First-principles data

ScMnCo2C (P4/mmm); r2SCAN meta-GGA (remark: doubtful); conventional cell volume (Z = 1): 57.70 Å³
GeSn2N4 (Pm); MACE-MPA-0 (machine-learned potential); conventional cell volume (Z = 2): 218.5 Å³
barium cuprate (P2_1/m); DFT (PBEsol); conventional cell volume (8 atoms): 128.7 Å³; volume per atom: 16.08 Å³
Cr2O2F3 (C2/c); r2SCAN+U; conventional cell volume (Z = 4): 287.6 Å³
W6CoRh5 (P1); MACE-MPA-0 (machine-learned potential); conventional cell volume (12 atoms): 175.3 Å³
CsRb2PtGe4 (Pmmn); r2SCAN+rVV10; conventional cell volume: 517.1 Å³; number of formula units Z: 2
In2AlP2As (I-4m2); DFT (PBEsol); conventional cell volume: 293.3 Å³; number of atoms in the cell: 12
C15 ZrV2; r2SCAN meta-GGA; conventional cell volume: 408.5 Å³; number of atoms in the cell: 24